DFT (LDA) gives wurtzite InP (space group P6₃mc) a unit cell volume of 98.84 Å³ and a number of formula units Z of 2. r2SCAN+D3(BJ) gives CO₂ phase III (remark: doubtful: two programs disagree under rVV10) a unit cell volume (12 atoms) of 167.2 Å³. DFT-r2SCAN gives Ta4Si3N8 (space group P63/mmc) a unit cell volume of 285.6 Å³ and a number of formula units Z of 2. DFT-r2SCAN gives GaIn₂Au₃ (space group C2/c) a unit cell volume (Z = 4) of 504.5 Å³. DFT-r2SCAN gives BiMgTaO5 (space group P21/c) a unit cell volume of 482.9 Å³ and a number of atoms in the cell of 32. r2SCAN+U predicts that Fe2(OH)3Cl (space group P21/c) has a unit cell volume of 412.2 Å³ and a number of atoms in the cell of 36. r2SCAN+U gives VZnCl₄ (space group Pmc2₁) a unit cell volume (12 atoms) of 290.2 Å³ and a volume per atom of 24.18 Å³. SevenNet-0 (machine-learned potential) predicts that antifluorite Rb₂O has a unit cell volume (Z = 4) of 322.3 Å³. DFT-PBEsol predicts that Mn5Si3-type Zr₅Si₃ has a unit cell volume of 300.3 Å³ and a number of atoms in the cell of 16. DFT-r2SCAN predicts that TiNa₂N₂ (space group Ibam) has a unit cell volume of 292.8 Å³ and a number of atoms in the cell of 20. r2SCAN+rVV10 gives SnAgSr (space group P6₃/mmc) a unit cell volume of 168.7 Å³, a number of atoms in the cell of 6 and a volume per atom of 28.11 Å³. DFT-r2SCAN predicts that YbF₃ (space group Pnma) has a unit cell volume of 189.1 Å³ and a number of formula units Z of 4. DFT-r2SCAN predicts that ZnRh₃Mg₃ (space group Cmmm) has a unit cell volume of 452.8 Å³ and a number of formula units Z of 4. SevenNet-l3i5 (machine-learned potential) gives V₂NbB₆ (space group R3̄m) a unit cell volume (hexagonal axes, 27 atoms) of 228.6 Å³. vdW-DF3-opt2 gives cubic TiC a unit cell volume (8 atoms) of 80.16 Å³ and a volume per atom of 10.02 Å³. DFT-PBE gives Ru₃USi₂ (space group P6/mmm) a unit cell volume of 96.12 Å³, a number of formula units Z of 1 and a volume per atom of 16.02 Å³.